Crystal	Space group	Method	Result
Ag2LaAs2	P-3m1	LDA	cell volume (5 atoms) 109.0 Å³
Li2PbSe3	Cmc2_1, no. 36	r²SCAN+rVV10	cell volume (Z = 4) 629.0 Å³; volume per atom 26.21 Å³